Simulation summary

According to r2SCAN+rVV10, Y$_{2}$SnTe (space group P4/mmm) has a volume of 29.5 Å³ per atom.
At the HSE06 hybrid DFT level, Nb$_{2}$ReZn (space group P4/mmm) shows a volume of 16.1 Å³ per atom.
At the r2SCAN meta-GGA level, TlPaBr$_{6}$ (space group R$\bar{3}$) shows an E$_{g}$ (r2SCAN, no SOC) of 1.99 eV.
Experimentally, SrF2 (Fm-3m) has a refractive index of 1.438 (single crystal, at 589 nm, undoped, refractometer). According to HSE06+BSE, strontiofluorite (strontium difluoride) has a binding energy E$_{b}$ of the lowest-energy direct exciton of 1.287 eV, a lowest bright exciton energy of 7.828 eV and an index of refraction at 589 nm (excitons included) of 1.562.
According to r2SCAN meta-GGA, CrRh5Al4 (space group P4/mmm) has a K$_{0}$ of 204 GPa.
According to r2SCAN with HSE06 band edges, N$_{\mathrm{i}}$ in BaSiN$_{2}$ (space group Cmce) has a (0/-) CTL above the VBM of 1.82 eV and a (0/-) CTL below the CBM of 2.30 eV.
According to r2SCAN meta-GGA, LiCa$_{2}$PuO$_{6}$ (space group P2$_{1}$/c) has an electron density-of-states effective mass of 4.2 m_e, a conduction band effective density of states N$_{c}$ at 300 K of 2.2e+20 cm⁻³, a spacing of the two lowest conduction bands in the spin channel of the CBM of 0.00 eV, an energy separation to the opposite-spin conduction band minimum of 0.15 eV, an effective mass of holes of 2.3 m_e and a hole density-of-states effective mass of 2.0 m_e.
According to HSE06 hybrid DFT, LaCu$_{3}$As$_{2}$ (space group P$\bar{3}$m1) (remark: doubtful: it includes the strain energy of another functional's geometry) has a ΔE$_{f}$ of -0.69 eV per atom.